intermetallic AgAu₂Al (space group P6₃/mmc) was studied in DFT (PBEsol), where its minimum optical phonon frequency ω_min at the Γ point (imaginary modes negative) equals 49.87 cm⁻¹. Within rVV10, FeC4O4 (space group Ibam) is found to have a minimum optical phonon frequency ω_min at the Γ point (imaginary modes negative) of 54.29 cm⁻¹.